DFT results

crystal, symmetry, system, method, remark, result
MnPt3Al2, Imma, -, r2SCAN + spin-orbit coupling, -, magnetocrystalline anisotropy K 3.36 MJ/m³; magnetocrystalline anisotropy (MCA) 1.8 meV per magnetic atom
Hf2ZrCN2, I4/mmm, -, optB88-vdW, -, "near-Fermi-level density of states (DOS, window half-width ≈ 0.2 eV) 0.238 states/eV per atom"
Zr5NbRh4, P4/mmm, -, r²SCAN, -, ΔH_f -0.65 eV atom⁻¹
CaLaTiNbO6, Cc, "double counting: fixed, bands: pbesol, kelvin: 600", PBEsol+DMFT at 600 K with a fixed double counting, -, "minimum of the magnetic-ion character at the VBM and at the CBM (DMFT, 0 if gapless or if the gap is set by a wide band) 0.00 %"
Sc2Au3, I4/mmm, -, r²SCAN, "metallic, and in good metals electrons carry most of the heat", Pugh ratio (K/G) 2.80; longitudinal acoustic velocity 3.88 km s⁻¹; transverse speed of sound 1.91 km s⁻¹; average sound velocity 2.14 km s⁻¹; Debye temperature (Θ_D) 240 K; minimum lattice thermal conductivity 0.61 W/(m·K)
CsYIn2Br6, R3, -, r2SCAN+rVV10, -, V_zz(Cs) 7.20 ×10²¹ V/m²; electric field gradient asymmetry η at the cesium nucleus 0.00; Cs quadrupolar coupling constant C_Q (absolute value) 0.597 MHz; highest pure quadrupole resonance frequency of cesium 0.128 MHz; V_zz(Y) -0.52 ×10²¹ V/m²; electric field gradient asymmetry η at the yttrium nucleus 0.00
Ni2TiGe, Fm-3m, -, r²SCAN, -, "absorption cross section per particle volume (C_abs/V) for a small sphere immersed in water, 400 to 700 nm 7.8 μm²/μm³; absorption cross section per particle volume (C_abs/V) for a small sphere immersed in water, 700 to 1350 nm 6.2 μm²/μm³"
Nb3Al2C(100) on top of AlF3(01-12), -, -, r2SCAN+rVV10 with HSE06 band edges, this method failed a lab check: a barrier's change between two metals on one substrate, electron barrier height 3.71 eV; hole barrier height 7.04 eV
Cs4MnAs2S8, P-1, -, r2SCAN+rVV10, -, total magnetic moment per atom 0.00 Bohr magnetons per atom
Zr9Nb4O3, P6_3/mmc, -, r²SCAN, -, reflectivity at 450 nm 55 %; reflectivity at 550 nm 56 %; reflectivity at 633 nm 60 %; reflectivity at 650 nm 60 %
BaHgAsH, P4/nmm, "(001) biaxial strain, ε = -1.5%", PET-MAD-S 1.6 (machine-learned potential), -, strain energy E_s 1.328 meV atom⁻¹; average in-plane stress (σ_xx + σ_yy)/2 (tensile > 0) -0.652 GPa
Li3Sc(BO3)2, P2_1/c, electrons as charge carriers, r2SCAN + spin-orbit coupling, -, thermopower at 600 K for a doping level of 1e+18 cm⁻³ -745 μV/K; thermopower at 600 K for a doping level of 1e+19 cm⁻³ -547 μV/K; thermopower at 600 K for a doping level of 1e+20 cm⁻³ -350 μV/K; thermopower at 600 K for a doping level of 1e+21 cm⁻³ -163 μV/K
CuMnRhSe4, Imma, -, r²SCAN, -, Cu 3d partial density of states at the Fermi level per eV per Cu atom 0.30; Mn 3d partial density of states at the Fermi level per eV per Mn atom 0.28; Rh 4d partial density of states at the Fermi level per eV per Rh atom 0.24; Se 4p partial density of states at the Fermi level per eV per Se atom 0.40
MgGeN2, I-42d, electrons, r2SCAN + spin-orbit coupling, -, thermopower at 900 K for a doping level of 1e+18 cm⁻³ -462 μV/K; thermopower at 900 K for a doping level of 1e+19 cm⁻³ -268 μV/K; thermopower at 900 K for a doping level of 1e+20 cm⁻³ -105 μV/K
SrPt3P, I4mm, -, MACE-MPA-0 (machine-learned potential), -, lowest optical phonon frequency at Γ (imaginary shown as negative) 74.58 cm-1
ZrAu4In, Cmmm, -, r²SCAN, -, "absorption cross section per particle volume (C_abs/V) for a small sphere immersed in water, 400 to 700 nm 11 μm²/μm³; absorption cross section per particle volume (C_abs/V) for a small sphere immersed in water, 700 to 1350 nm 4.3 μm²/μm³"